DFT results

Calculations on ordered Rb$_{1.5}$K$_{0.5}$AuBi (#6) with r2SCAN+rVV10 yield a calculated minimum vertical gap between the valence and conduction bands of 1.24 eV and a calculated E$_{gap}$ with SO coupling of 1.14 eV. With r²SCAN, we obtain for Li5AgCl6 (C2/m) a calculated minimum vertical gap between the valence and conduction bands of 4.56 eV. Calculations on lithium rhenate(VII) (LiReO$_{4}$) (#88) with r2SCANh yield a calculated minimum vertical gap between the valence and conduction bands of 5.05 eV, a mass per unit volume of 5.57 g/cc and an E$_{compound}$ − E$_{competing}$ phases of 72 meV per atom. As measured, LiReO4 (phase not stated) has a density of 4.61 g/cm³. With BLYP, we obtain for orthorhombic calcium silicon nitride a calculated minimum vertical gap between the valence and conduction bands of 3.47 eV. As measured, it has an optical gap of 4.16 eV (orthorhombic, approximate value, diffuse reflection spectrum). With HSE, we obtain for KTaOCl4 (C2) a calculated minimum vertical gap between the valence and conduction bands of 4.37 eV and a calculated E$_{gap}$ with SO coupling of 4.27 eV. Calculations on SrHF$_{3}$ (#62) with HSE yield a calculated minimum vertical gap between the valence and conduction bands of 9.75 eV. Calculations on the tungsten molybdenum oxide WMo$_{2}$O$_{6}$ (#136) with HSE yield a calculated minimum vertical gap between the valence and conduction bands of 0.51 eV. With r2SCAN+U, we obtain for Bi2CuO4 (I4/mmm) a calculated minimum vertical gap between the valence and conduction bands of 0.72 eV and a calculated E$_{gap}$ with SO coupling of 0.63 eV. Experiment gives Bi2CuO4 (phase not stated) a band gap of 1.5 eV (photocathode material).